Simulation summary

crystal; symmetry; functional; remark; result
BaMnZnF6 (barium manganese zinc fluoride); P312; M05-2X; -; total spin moment 5.00 μB/formula unit
Rh-Cu-Ga compound RhCuGa2; Cmme; r²SCAN+rVV10; -; magnetic moment 0.00 μB per formula unit
KAlPaN3; Cmcm; r2SCAN; -; magnetic moment 0.00 μB/formula unit
Mn-Co-Zn-In compound Mn2Co4ZnIn; P4/mmm; OFR2; another spin order may be lower; total spin moment per formula unit 8.23 μB
KZnAs; P63/mmc; HSE06; -; net magnetic moment 0.00 μB per formula unit
Mo-Co-Pt compound MoCoPt2; P4/mmm; AM05+SOC; -; net magnetic moment 1.11 μB/formula unit
TaMn6Ir6; Cmmm; r2SCAN; -; total spin moment per formula unit 0.20 μB
Tl4Cu3CdF12; Im-3; r2SCAN; -; net moment 3.0 μB per formula unit